{"compound": "tantalum iron boride (TaFeB)", "space_group": "P-62m", "method": "r²SCAN", "formation enthalpy [eV per atom]": -0.57}